Simulation summary

NaHg2AlBr6 [P1] by a learned potential, harmonic, on a structure that the potential relaxed and DFT didn't => upper-to-lower edge frequency ratio of the lowest phonon band gap (machine-learning potential, 1 if no gap) 1.09, zero-point vibrational energy (ZPVE) from a machine-learning interatomic potential 22.7 meV/atom, S$_{vib}$ (298 K, MLIP) 485 J/(mol K)